PBEsol predicts that orthorhombic Ti₃SnO₈ [Immm] has a volume of the conventional unit cell of 259.3 Å³, a number of formula units Z of 2 and a volume per atom of 10.80 Å³.
r²SCAN predicts that orthorhombic AlTaO₄ (aluminum orthotantalate) [Cmmm] has a volume of the conventional unit cell (Z = 2) of 123.8 Å³ and a volume per atom of 10.32 Å³.